Q: What does optPBE-vdW give for hexagonal antiperovskite Ba₃NSb (space group No. 194)?
A: The conventional cell volume (Z = 2) is 335.4 Å³.